DFT results

Calculations on AlGeTe (R-3m) with r2SCAN+rVV10 yield a shear modulus of 21 GPa and a Young's modulus of 52 GPa.